First-principles data

According to r²SCAN, Fe5B2 in C2/c (remark: doubtful) has a cell volume of 272.3 Å³ and a number of atoms in the cell of 28.